Sr3TaAs3O [Pnma] by r2SCAN+rVV10 and r2SCAN → mean longitudinal polar phonon 25 meV
MnNiSe2 [P-3m1] by r²SCAN → mean Fermi velocity 1.870 10⁵ m/s, spin polarisation near the Fermi level -45.79 %, largest spin moment on one atom 4.612 μB
Pt2NiSn [P4/mmm] by r²SCAN → resistivity times mean free path along worst axis 72.1 ×10⁻¹⁶ Ω m²
K2Li2TiSe4 [I-42m] by r2SCAN+rVV10 → field gradient Vzz (Se) 2.17 ×10²¹ V/m², field gradient's asymmetry (Se) 0.32
V12Rh3Pt [Pmmm] by r²SCAN (remark: metallic, and in good metals electrons carry most of the heat) → bulk over shear modulus 2.04, longitudinal sound speed 6.71 km/s, transverse sound speed 3.65 km/s, mean sound speed 4.07 km/s, Debye temperature 510 K, minimum lattice thermal conductivity 1.4 W/(m K)
Zr6PtSn2 [P-62m] by r²SCAN → field gradient Vzz (Sn) 14.5 ×10²¹ V/m², field gradient's asymmetry (Sn) 0.00
Rh2FeGa [Fm-3m] by GGA-PBEsol → plasma energy (carriers by spin, majority) 4.0 eV, states at Fermi level (carriers by spin, majority) 0.083 per eV per atom, electron phonon coupling lambda (carriers by spin, majority) 0.10, transport electron phonon coupling (carriers by spin, majority) 0.10, plasma energy (carriers by spin, minority) 1.9 eV, states at Fermi level (carriers by spin, minority) 1.30 per eV per atom
GeSb2Te4 [R3m] by r2SCAN+rVV10 → shear modulus 21.8 GPa, Young's modulus 53.5 GPa, Poisson ratio 0.23, density 6.30 g/cm³, hydrostatic bulk modulus 29.8 GPa, universal anisotropy index 1.8; vs measured: GeSb2Te4 (stable, layered, R-3m): density 6.467 g/cm³ (calculated from lattice parameters)
NbRhSb [F-43m] by r²SCAN → reflectance (450 nm) 57 %, reflectance (550 nm) 48 %, reflectance (633 nm) 40 %, reflectance (650 nm) 39 %
Ca3VN3 [Cmcm], electron carriers by HSE06 + spin-orbit coupling → highest power factor over relaxation time (300 K) 30 ×10¹⁰ W/(m K² s), highest power factor over relaxation time (600 K) 68 ×10¹⁰ W/(m K² s), highest power factor over relaxation time (900 K) 86 ×10¹⁰ W/(m K² s)
Y2Ga2Te [R-3m] by r²SCAN → field gradient Vzz (Te) 2.58 ×10²¹ V/m², field gradient's asymmetry (Te) 0.00
Cs3RbPd2Se4 [Cm] by PBEsol+DMFT → calculated band gap 1.3 eV
MgHgTe2 [P-4m2] by r2SCAN + spin-orbit coupling (remark: The undoped crystal's own electrons and holes change the coefficient by 10 μV/K or more up to 10¹⁸ per cm³ at 900 K, and the second set's often at heavier doping and lower temperature too. Those values hang on the gap, and on giving electrons and holes the same relaxation time. r2SCAN usually makes a gap too narrow. HSE06 gives these bands a gap of 1.13 eV) → undoped Seebeck coefficient (600 K) -488 μV/K, undoped Seebeck coefficient (900 K) -324 μV/K
Ti2NbGe6 [C222] by r²SCAN → electrons per atom (filled shells, Ge 4p) 2.7, band centre from the Fermi level (filled shells, Ge 4p) -3.67 eV
Ni2Pt7 [P-31m] by r²SCAN → resistivity times mean free path along worst axis 16.1 ×10⁻¹⁶ Ω m²
LuPtIn [P-62m] by r²SCAN → superconducting temperature at other mu star (0.10) 1.4 K, superconducting temperature at other mu star (0.16) 0.43 K
NiPd8Au2 [P-1] by r²SCAN → resistivity times mean free path along worst axis 13.3 ×10⁻¹⁶ Ω m², spin polarisation of current 41 %
FeNi7 [Fm-3m] by r²SCAN → site moments (Fe) 3.13 μB
AuNb(PO4)2 [C2/m], electron carriers by HSE06 + spin-orbit coupling → Seebeck coefficient at 900 K (doping 1e+18 per cm³) -754 μV/K, Seebeck coefficient at 900 K (doping 1e+19 per cm³) -555 μV/K, Seebeck coefficient at 900 K (doping 1e+20 per cm³) -360 μV/K, Seebeck coefficient at 900 K (doping 1e+21 per cm³) -187 μV/K
C14H24Cl12MnN8Nb6 [Fm-3m] by HSE06 → electronic permittivity 3.34, refractive index 1.83, birefringence 0.000, reflectance below the gap 0.086, electronic polarisability 94.9 Å³ per formula unit
LiSi2N3 [Cmc21], praseodymium-for-lithium substitution (Pr_Li), in the growth that favours it most by r2SCAN with HSE06 band edges → formation energy with Fermi level in mid gap 3.58 eV
In2BiTe [Cmcm] by r2SCAN+rVV10 → plasma frequency 3.75 eV, rms Fermi velocity 8.19 ×10⁵ m/s, resistivity times mean free path 30.6 ×10⁻¹⁶ Ω m², lowest plasma frequency 2.56 eV, highest plasma frequency 5.10 eV, resistivity times mean free path along best axis 19.0 ×10⁻¹⁶ Ω m²
CuTa2O6 [P-1] by r²SCAN → volume 12 Å³/atom
ZrWS3Se [Pm], +4.5% uniaxial strain along [001] by HSE06 → calculated band gap 0.0 eV